Calculated properties

Calculations on Al substituting for Zr (site 2 of 2) in Zr2Ta2WC5 [Cm] (1 in 6) with DFT-HSE06 yield a substitutional energy of 2.99 eV.
With DFT-r2SCAN, we obtain for Zn$_{4}$AgBa$_{2}$Ge$_{3}$ [P$\bar{4}$m2] an elastic constant C$_{11}$ of 100 GPa, an elastic constant C$_{12}$ of 27.6 GPa, an elastic constant C$_{13}$ of 48.2 GPa, an elastic constant C$_{33}$ of 84.0 GPa, an elastic constant C$_{44}$ of 30.5 GPa and an elastic constant C$_{66}$ of 28.4 GPa.
With DFT-r2SCAN, we obtain for Ga$_{4}$CuRh$_{3}$Y$_{2}$ [P$\bar{4}$m2] an imaginary part of the dielectric constant due to interband transitions at 3 eV of 11 and an imaginary part of the dielectric constant due to interband transitions at 5 eV of 6.8.
Calculations on CaMg2CdO4 [Cmmm] with WC yield an effective mass of electrons of 0.29 mₑ.
With DFT-HSE06, we obtain for Mo$_{5}$W$_{2}$Al [I4/mmm] a lowest optical phonon frequency at Γ (imaginary shown as negative) of 143.5 cm^-1.
With DFT-r2SCAN, we obtain for RhMgRbF$_{6}$ [Imma] an average Bader charge of Rb of 0.94 e, an average Bader charge of Mg of 1.79 e, an average Bader charge of Rh of 1.69 e and an average Bader charge of F of -0.74 e.
With DFT-HSE06, we obtain for dittmarite-type KNiPO$_{4}$·H$_{2}$O a largest magnitude of the magnetisation integrated over one Ni-centred atomic sphere of 1.73 μB.
With r²SCAN+U shifted to the HSE06 gap, we obtain for Nb$_{8}$FeMn$_{3}$O$_{24}$ [P2] a long-wavelength index of refraction of 2.31, an ion-clamped dielectric constant of 5.34, a refractive index at 589 nm of 2.43, a static electronic birefringence of 0.109, a birefringence Δn at 589 nm of 0.143 and a direct optical absorption onset E$_{onset}$ at 1 μm⁻¹ of 2.69 eV.